Compound  Space group  Functional  Remark  Result
Y3InS6  R3  r2SCAN+rVV10+SOC  -  cell volume V (hexagonal axes) 731.6 Å³; number of atoms in the cell 30; volume per atom 24.39 Å³
ε-iron monosilicide  No. 198  AM05  -  unit cell volume 85.00 Å³; number of atoms in the cell 8
Cu6 Ga2 N1  No. 225  r2SCAN-L  -  volume of the conventional unit cell 442.3 Å³; number of atoms in the cell 36
Ca1 Cl4 Sr1  No. 166  rev-vdW-DF2  -  unit cell volume (hexagonal axes) 483.2 Å³; number of formula units Z 3; volume per atom 26.84 Å³
Ba1 Cs1 F3  No. 148  r2SCAN  -  unit cell volume (hexagonal axes) 787.2 Å³; number of atoms in the cell 30
Cr1 Mo2 N4 Ta1  No. 164  r2SCAN+rVV10  -  unit cell volume 77.41 Å³; number of formula units Z 1
hollandite BaRu6O12  No. 85  r2SCAN  -  unit cell volume 923.4 Å³; number of atoms in the cell 76
S  Pbcn  r2SCAN+D4  -  volume of the conventional unit cell (80 atoms) 2082 Å³
Ga1 Pb3 Pd2  No. 42  optPBE-vdW  -  cell volume V 552.6 Å³; number of formula units Z 4; volume per atom 23.03 Å³
Tl2CuUBr8  P2/m  r2SCAN+U  -  cell volume V (12 atoms) 447.8 Å³
N6 S2 Te1 Zr6  No. 162  PBEsol  -  unit cell volume (Z = 1) 225.2 Å³; volume per atom 15.01 Å³
Au4 Mn1 Zn3  No. 123  PBEsol  not the ground state  unit cell volume 123.3 Å³; number of formula units Z 1
Sc1 Zr5  No. 38  r2SCAN  -  unit cell volume 282.8 Å³; number of atoms in the cell 12
lanthanum copper oxyselenide  No. 129  r2SCAN+D4  -  unit-cell volume 143.3 Å³; number of atoms in the cell 8
In1 N2 Y1  No. 123  PBE  -  cell volume 56.18 Å³; number of atoms in the cell 4
C1 S1 Sc4 Se1  No. 74  MACE-MPA-0 (machine-learned potential)  -  volume of the unit cell 553.7 Å³; number of atoms in the cell 28